DFT results

AlCOSc [P6<sub>3</sub>mc] (at a temperature of 300 K) was studied in r²SCAN, where its median heat-carrier MFP equals 56 nm, its median group velocity of heat-carrying phonons equals 5.3 km s⁻¹ and its median heat-carrier lifetime equals 9.7 ps.

CrPtV<sub>6</sub> [Amm2] was studied in r²SCAN, where its magnetic moment equals 0.0 μB/atom.

Within r²SCAN, La<sub>2</sub>Pd<sub>3</sub>Sb<sub>4</sub>Ti [P-4m2] is found to have a main component V<sub>zz</sub> of the EFG tensor at La of 2.74 ×10²¹ V/m², a La quadrupolar asymmetry parameter η<sub>Q</sub> of 0.21, a La quadrupolar coupling constant C<sub>Q</sub> (absolute value) of 13.6 MHz, a highest La NQR frequency of 2.91 MHz, a main component V<sub>zz</sub> of the EFG tensor at Ti of -3.63 ×10²¹ V/m² and a Ti quadrupolar asymmetry parameter η<sub>Q</sub> of 0.00.

Within r2SCAN+rVV10, C<sub>15</sub>H<sub>18</sub>N<sub>4</sub>O<sub>2</sub> [P-1] is found to have a 2p-projected electron count per N site in the occupied bands of 3.3 and a centroid of the occupied N 2p PDOS (E<sub>VBM</sub> = 0) of -4.69 eV.